Simulation summary

r2SCAN predicts that Ni3CdInS2 (space group R-3m) has a phonon-limited resistivity at 300 K of 15.0 μΩ cm.

PBEsol predicts that Ta3Nb (space group No. 123) has a phonon-limited resistivity at 300 K of 14.4 μΩ cm.

PBEsol predicts that IrRu (space group No. 187) has a phonon-limited resistivity at 300 K of 8.0 μΩ cm.

PBEsol gives MoTa (space group No. 129) (superlattice, 4/4 stacking) a phonon-limited resistivity at 300 K of 8.8 μΩ cm.

r2SCAN predicts that Y2TcH6 (space group Fm-3m) has a phonon-limited resistivity at 300 K of 141.8 μΩ cm.

PBEsol gives elemental rubidium (space group No. 229) a phonon-limited resistivity at 300 K of 14.0 μΩ cm. As measured, it has a resistivity of 12.5 μΩ cm (DC).

r2SCAN predicts that Hf2O (space group No. 164) has a phonon-limited resistivity at 300 K of 22.1 μΩ cm.

PBEsol gives L12 AlZr3 (pressure: 8 GPa) (remark: doubtful) a phonon-limited resistivity at 300 K of 26.9 μΩ cm. In experiments on AlZr3 (Pm-3m) at ambient pressure, the resistivity is 93 μΩ cm (293 K).